Computed values

r2SCAN meta-GGA predicts that tetragonal CaCuO2 (P4/mmm) has an ab-plane ρ × λ of 12.43 10⁻¹⁶ Ω m² and a c-axis resistivity–mean free path product of 949.6 10⁻¹⁶ Ω m². DFT (PBEsol) gives SrPtAl3 (I4mm) an ab-plane ρ × λ of 11.91 10⁻¹⁶ Ω m², a c-axis resistivity–mean free path product of 15.58 10⁻¹⁶ Ω m², a ν (Hill average) of 0.298, a longitudinal wave velocity of the polycrystalline aggregate of 4.699 km/s, a polycrystalline transverse sound velocity of 2.519 km/s and an elastic Debye temperature θ_D of 306.4 K.